Calculated properties

- FePd2 in Immm: r²SCAN shear modulus 44.6 GPa, Young's modulus 123 GPa, Poisson ratio 0.38, density 10.5 g/cm³, hydrostatic bulk modulus 169 GPa, universal anisotropy index 7.2